Calculations on ErSeBr (#59) with optB86b-vdW (remark: 4f moments left out) yield a total spin moment of 0.00 μB per formula unit.
Calculations on Ga2CaS4 (#66) with r2SCAN yield a total spin moment of 0.00 μB per formula unit.
Calculations on Sc10MoN11 (C2/m) with PBEsol yield a total spin moment of 0.00 μB per formula unit.
With PBE, we obtain for Ba2Fe4P3As (Amm2) a total spin moment of 0.00 μB per formula unit.
Calculations on SnRbCl3 (#63) with r²SCAN+rVV10 yield a total spin moment of 0.00 μB per formula unit.
Calculations on Ni2PClBr2 (#25) with LDA (remark: another spin order may be lower) yield a total spin moment of 1.16 μB per formula unit.
Calculations on NiPd5 (P-3m1) with r2SCAN yield a total spin moment of 2.75 μB per formula unit.
Calculations on CuMgO2 (P21/m) with r2SCAN yield a total spin moment of 0.00 μB per formula unit.
With r²SCAN+rVV10, we obtain for ScOBr (#59) a total spin moment of 0.00 μB per formula unit.
Calculations on NpF3 (P63/m) with PBEsol (remark: another spin order may be lower) yield a total spin moment of 4.0 μB per formula unit.
With mBEEF, we obtain for VMnCoPt (Pmmm) (remark: doubtful) a total spin moment of 2.71 μB per formula unit.
With r2SCAN, we obtain for InCu2F8 (#97) a total spin moment of 1.00 μB per formula unit.
With MS-B86bl, we obtain for AgCo4Pd (#216) (remark: another spin order may be lower) a total spin moment of 7.77 μB per formula unit.
With r²SCAN+rVV10, we obtain for SnAg3Li3 (#176) a total spin moment of 0.00 μB per formula unit.
With r²SCAN+U, we obtain for SnCu16Sr7O24 (#25) a total spin moment of 0.00 μB per formula unit.
Calculations on Pd2BiI2 (#160) with PBE yield a total spin moment of 0.00 μB per formula unit.